| formula | symmetry | method | result |
|---|---|---|---|
| Ca2ZnHfS5 | Cmc21, no. 36 | r2SCAN | rms atomic displacement of calcium per Cartesian direction at 0 K 0.056 Å; rms atomic displacement of zinc per Cartesian direction at 0 K 0.050 Å; rms atomic displacement of hafnium per Cartesian direction at 0 K 0.035 Å; rms atomic displacement of sulfur per Cartesian direction at 0 K 0.051 Å |
| AgBiOTe | P4/nmm, no. 129 | r2SCAN | rms atomic displacement of silver per Cartesian direction at 0 K 0.047 Å; rms atomic displacement of bismuth per Cartesian direction at 0 K 0.039 Å; rms atomic displacement of oxygen per Cartesian direction at 0 K 0.061 Å; rms atomic displacement of tellurium per Cartesian direction at 0 K 0.041 Å |
| BaPdSi | P213 | r2SCAN | rms atomic displacement of barium per Cartesian direction at 0 K 0.040 Å; rms atomic displacement of palladium per Cartesian direction at 0 K 0.040 Å; rms atomic displacement of silicon per Cartesian direction at 0 K 0.053 Å |
| ScPSe2S2 | P-1, no. 2 | r2SCAN+rVV10 | rms atomic displacement of scandium per Cartesian direction at 0 K 0.050 Å; rms atomic displacement of phosphorus per Cartesian direction at 0 K 0.048 Å; rms atomic displacement of selenium per Cartesian direction at 0 K 0.047 Å; rms atomic displacement of sulfur per Cartesian direction at 0 K 0.055 Å |
| Ta2Ir2InSb | I-42d, no. 122 | r2SCAN | rms atomic displacement of tantalum per Cartesian direction at 0 K 0.027 Å; rms atomic displacement of iridium per Cartesian direction at 0 K 0.027 Å; rms atomic displacement of indium per Cartesian direction at 0 K 0.032 Å; rms atomic displacement of antimony per Cartesian direction at 0 K 0.031 Å |
| α-Y2Si2O7 | - | r2SCAN | rms atomic displacement of yttrium per Cartesian direction at 0 K 0.037 Å; rms atomic displacement of silicon per Cartesian direction at 0 K 0.040 Å; rms atomic displacement of oxygen per Cartesian direction at 0 K 0.056 Å |
| In2SiS3 | P-1, no. 2 | r2SCAN+rVV10 | rms atomic displacement of indium per Cartesian direction at 0 K 0.056 Å; rms atomic displacement of silicon per Cartesian direction at 0 K 0.053 Å; rms atomic displacement of sulfur per Cartesian direction at 0 K 0.061 Å |
| Rb2TeSe2 | Cmc21, no. 36 | r2SCAN+rVV10 | rms atomic displacement of rubidium per Cartesian direction at 0 K 0.055 Å; rms atomic displacement of tellurium per Cartesian direction at 0 K 0.044 Å; rms atomic displacement of selenium per Cartesian direction at 0 K 0.052 Å |
| YBiTe3 | P21/m, no. 11 | r2SCAN+rVV10 | rms atomic displacement of yttrium per Cartesian direction at 0 K 0.044 Å; rms atomic displacement of bismuth per Cartesian direction at 0 K 0.040 Å; rms atomic displacement of tellurium per Cartesian direction at 0 K 0.042 Å |
| LiGeTaO5 | P21/c | r2SCAN | rms atomic displacement of lithium per Cartesian direction at 0 K 0.090 Å; rms atomic displacement of germanium per Cartesian direction at 0 K 0.035 Å; rms atomic displacement of tantalum per Cartesian direction at 0 K 0.028 Å; rms atomic displacement of oxygen per Cartesian direction at 0 K 0.058 Å |
| CoAl2Si2 | C2/m, no. 12 | r2SCAN | rms atomic displacement of cobalt per Cartesian direction at 0 K 0.038 Å; rms atomic displacement of aluminum per Cartesian direction at 0 K 0.053 Å; rms atomic displacement of silicon per Cartesian direction at 0 K 0.049 Å |
| CsAuS3 | C2/c, no. 15 | r2SCAN+rVV10 | rms atomic displacement of cesium per Cartesian direction at 0 K 0.053 Å; rms atomic displacement of gold per Cartesian direction at 0 K 0.043 Å; rms atomic displacement of sulfur per Cartesian direction at 0 K 0.062 Å |
| CaIn2P2 | R-3m, no. 166 | r2SCAN+rVV10 | rms atomic displacement of calcium per Cartesian direction at 0 K 0.053 Å; rms atomic displacement of indium per Cartesian direction at 0 K 0.040 Å; rms atomic displacement of phosphorus per Cartesian direction at 0 K 0.050 Å |
| BiZrO4 | P-1 | r2SCAN | rms atomic displacement of bismuth per Cartesian direction at 0 K 0.030 Å; rms atomic displacement of zirconium per Cartesian direction at 0 K 0.034 Å; rms atomic displacement of oxygen per Cartesian direction at 0 K 0.058 Å |
| W2O3(PO4)2 | Pnma | r2SCAN | rms atomic displacement of tungsten per Cartesian direction at 0 K 0.028 Å; rms atomic displacement of phosphorus per Cartesian direction at 0 K 0.039 Å; rms atomic displacement of oxygen per Cartesian direction at 0 K 0.059 Å |